formula, space group, functional, remark, result
SrBiFeNbO6, R3, mBEEF, -, cell volume V (hexagonal axes) 408.0 Å³; number of atoms in the cell 30; volume per atom 13.60 Å³
Nb2In2C, P-3m1, r2SCAN+rVV10, -, unit cell volume (Z = 1) 86.60 Å³
Ca2YSbO6, R3, r2SCANh, -, "unit cell volume (hexagonal axes, Z = 3) 400.8 Å³"
eta-AuSn4, Ccce, PET-MAD-S 1.6 (machine-learned potential), -, conventional cell volume 511.7 Å³; number of atoms in the cell 20
CdV2O6, Fm-3m, MACE-MPA-0 (machine-learned potential), -, unit cell volume 426.5 Å³; number of atoms in the cell 36; volume per atom 11.85 Å³
Ir3Ga2Al, P4/mmm, PET-OMAD-S (machine-learned potential), -, unit cell volume (Z = 1) 81.72 Å³
BaCo2O3, P2/m, HISS, -, unit cell volume 87.31 Å³; number of atoms in the cell 6
Zr2TiRh3, P4/mmm, PBEsol, -, volume of the conventional unit cell 97.19 Å³; number of formula units Z 1
Cd2HgBe2S5, R3m, PBEsol, -, unit cell volume (hexagonal axes) 608.4 Å³; number of atoms in the cell 30
AgCu2, I4/mmm, EAM (force field), doubtful: it relaxed to a cell whose proportions differ from the given one's by over 8%, cell volume V (6 atoms) 84.14 Å³; volume per atom 14.02 Å³
Sr5N2S2, C2/m, HSE06, -, cell volume V (18 atoms) 453.3 Å³; volume per atom 25.18 Å³
IrSbS, Pca2_1, r2SCAN+rVV10, -, cell volume V 221.9 Å³; number of formula units Z 4; volume per atom 18.49 Å³
H6O2ICl, R3m, sX-LDA, -, unit cell volume (hexagonal axes) 388.1 Å³; number of atoms in the cell 30
ZnCdO2, P4/mmm, PBE, -, volume of the conventional unit cell 48.16 Å³; number of formula units Z 1; volume per atom 12.04 Å³
SrGa2Se2Te2, Cccm, rev-vdW-DF2, -, unit cell volume 859.4 Å³; number of formula units Z 4
ScTa2Fe3, P4/mmm, r2SCAN, -, volume of the unit cell (6 atoms) 87.34 Å³